First-principles data

| formula | space group | system | theory | remark | result |
|---|---|---|---|---|---|
| Zn2GeAs3 | Cc | - | DFT-r2SCAN | - | maximum ρλ over the transport axes 35.1 ×10⁻¹⁶ Ω m² |
| sodium octafluoroprotactinate | I4/mmm | - | DFT-HSE06 | - | ε∞ 2.11; optical refractive index 1.45; double refraction 0.010; sub-bandgap reflectance 0.034; clamped-ion polarisability 10.2 Å³ per formula unit |
| PdRhCr4 | F-43m | - | DFT-r2SCAN | - | interband ε2 at 0.5 eV 109; interband ε2 at 0.75 eV 56; interband ε2 at 1 eV 39; interband ε2 at 1.25 eV 33; interband ε2 at 1.5 eV 32; interband ε2 at 2 eV 29 |
| Li2CrCl4 | C2/m | - | r²SCAN+U and HSE06 | - | ε∞ 2.96; optical refractive index 1.72; double refraction 0.065; sub-bandgap reflectance 0.070; clamped-ion polarisability 13.1 Å³ per formula unit; highest polar longitudinal optical phonon frequency 372 1/cm |
| Ba2MgIn7 | P-4m2 | (100) surface, ending in BaIn4 over BaMgIn3 and, on the other side, ending in BaMgIn3 over BaIn4 | DFT-r2SCAN | - | average surface formation energy 0.63 J m⁻²; mean tensile surface stress averaged over in-plane directions 1.2 N/m |
| GaLaOSe2 | Pca21 | - | DFT-r2SCAN | signs depend on the cell's orientation | second harmonic generation (SHG) coefficient d33 -16.9 pm/V; second harmonic generation (SHG) coefficient d32 4.83 pm/V; second harmonic generation (SHG) coefficient d31 4.01 pm/V |
| Ru2GdGe2 | I4/mmm | - | DFT-r2SCAN | metallic, and in good metals electrons carry most of the heat | carrier thermal conductivity LσT at 300 K calculated with PBEsol 33 W/(m K); bulk modulus divided by modulus of rigidity 2.13; longitudinal speed of sound 4.97 km s⁻¹; sound velocity vT (shear mode) 2.67 km s⁻¹; mean sound speed 2.98 km s⁻¹; θ_Debye 340 K; amorphous limit of the lattice thermal conductivity 0.84 W/(m K) |
| Al3ZrC3 | P63/mmc | - | DFT-PBEsol | - | volume 11.6 Å³/atom |